SrCaFeH6 (F-43m) was studied in SCAN, where its volume per atom equals 10.4 A^3/atom. Sr3In2P4 (Pnnm) was studied in r2SCAN+rVV10, where its single-crystal elastic constant C44 equals 49.2 GPa, its single-crystal elastic constant C55 equals 38.4 GPa and its single-crystal elastic constant C66 equals 27.0 GPa. MnInTaO6 (P42nm) was studied in r2SCAN+U, where its energy separation to the next valence band of the same spin equals 0.24 eV. P4/mbm Ta3B2(100) on I41/amd TbVO4(110) was studied in r2SCAN+rVV10, where its shortest nearest-neighbour distance across the interface equals 1.96 Å and its interface dipole Δ equals -0.47 eV. Within hybrid DFT (HSE06), an Al substitutional on Hf paired with a Nb substitutional on Hf in monoclinic HfO2 (P21/c) is found to have a (+/0) donor level above the valence band of 0.61 eV, a (+/0) donor level below the conduction band of 5.08 eV, a (0/−) acceptor level above the valence band of 4.11 eV, a (0/−) acceptor level below the conduction band of 1.58 eV, a (−/2−) double acceptor level above the valence band of 4.70 eV and a (−/2−) double acceptor level below the conduction band of 0.99 eV. Ca2BiTaO6 (R-3) was studied in r2SCAN+D3(BJ)-ATM, where its volume per atom equals 14.0 A^3/atom. brownmillerite Sr2In2O5 (Ima2) was studied in a fit to the RPA's screening (on r2SCAN's bands), where its screening wave vector equals 1.35 Å⁻¹. YNiSb (F-43m) was studied in DFT (r2SCAN), where its energy above the convex hull equals 0.0 meV per atom, its cohesive energy (E_coh) equals 4.76 eV per atom, its mass density equals 7.05 g/cm^3 and its heat of formation with spin-orbit effects included equals -0.988 eV per atom. The (114) surface of tetragonal CrB (I41/amd) (no spin) was studied in DFT (PBEsol), where its surface energy equals 3.65 J/m^2. ZnCoIrO6 (P-31c) was studied in r2SCAN+U, where its mean vibrational frequency equals 386 1/cm, its Debye temperature from the mean lattice vibrational frequency equals 741 K, its largest phonon band gap equals 60 1/cm, its ZPVE equals 71.9 meV per atom and its heat capacity per unit mass at constant volume and 298 K equals 0.400 J/(g K). CoSeO3·H2O (P21/c) was studied in r2SCAN+U+rVV10 shifted to the HSE06 gap, where its photon energy hν at the 1 per micron onset of direct absorption equals 4.78 eV, its calculated absorption onset relative to the band gap equals 0.11 eV, its photon energy hν at the 10 per micron onset of direct absorption equals 5.56 eV, its absorption coefficient at 589 nm from direct transitions equals 0.00 per μm and its ideal solar cell efficiency for a 0.5 μm thick absorber with direct absorption only equals 0.0 %. Within SevenNet-l3i5 (machine-learned potential), Hf3CB2 (I4/mmm) is found to have a minimum optical phonon frequency ω_min at the Γ point (imaginary modes negative) of 78.66 1/cm. ScInSeS (R3m) was studied in DFT (r2SCAN), where its compression modulus equals 31 GPa. Within r2SCAN+rVV10, Mn2TiSe6 (C2/m) is found to have a total magnetic moment per atom of 0.00 μ_B/atom. Within DFT (r2SCAN), MgBeSi2P4 (I-4) (temperature: 600, carriers: electrons, doping: 19) is found to have a second-best-axis μ_n at 600 K computed with AMSET of 150 cm2/V·s, a fraction of electron scattering due to polar phonons in the pure crystal at 600 K of 88 %, an inverse electron lifetime due to polar phonons in the impurity-free crystal at 600 K of 29.6 per ps, an AMSET-calculated mobility at 600 K for an electron concentration of 10¹⁹ cm⁻³ of 71 cm2/V·s, an electron conductivity σ_n at 600 K (10¹⁹ electrons/cm³, AMSET) of 114 S/cm and a maximum n-type power factor along the best axis at 600 K (AMSET) of 29.8 μW/(cm K²). AlS (C2/m) was studied in r2SCAN+rVV10, where its average electron effective mass equals 0.71 m_e. Cu2Al5 (C2/c) was studied in DFT (r2SCAN), where its imaginary part of the dielectric constant due to interband transitions at 0.5 eV equals 111, its imaginary part of the dielectric constant due to interband transitions at 0.75 eV equals 104, its imaginary part of the dielectric constant due to interband transitions at 1 eV equals 82, its imaginary part of the dielectric constant due to interband transitions at 1.25 eV equals 61, its imaginary part of the dielectric constant due to interband transitions at 1.5 eV equals 51 and its imaginary part of the dielectric constant due to interband transitions at 2 eV equals 40. Within DFT (r2SCAN), SrAuAs2 (Cmcm) is found to have a L* (CIELAB colour) of 71, an a* value of 8, a b* of 7 and a C*_ab of 11. Within r2SCAN+rVV10, C8H2Ag5N5O9 (P-1) is found to have a single-crystal elastic constant C24 of -25.6 GPa, a single-crystal elastic constant C25 of 4.6 GPa, a single-crystal elastic constant C26 of 3.5 GPa, a single-crystal elastic constant C34 of -34.6 GPa, a single-crystal elastic constant C35 of 5.8 GPa and a single-crystal elastic constant C36 of 2.7 GPa. Within r2SCAN+D3(BJ), KHBr2 (R-3m) (at the lattice parameters of KHCl2) is found to have a static k value of 5.0. Within DFT (r2SCAN), SrNiSi (P21/c) is found to have a mean Bader basin volume V_Bader of Sr of 19.8 Å^3, a mean Bader basin volume V_Bader of Ni of 19.5 Å^3 and a mean Bader basin volume V_Bader of Si of 24.7 Å^3. Within hybrid DFT (HSE06), BaLaSe2 (P63/mmc) is found to have a calculated band gap of 0.00 eV. Within r2SCAN+rVV10, C24H30Cl4N4O2 (P-1) is found to have an effective mass of electrons (8° from the normal to the a–c plane) of 20 m_e. Within r2SCAN+rVV10, Al2Zr3P8O24F10 (P-1) is found to have a mass density of 3.09 g/cm^3, an E_compound − E_competing phases of 26 meV per atom and a cohesive energy (E_coh) of 5.78 eV per atom.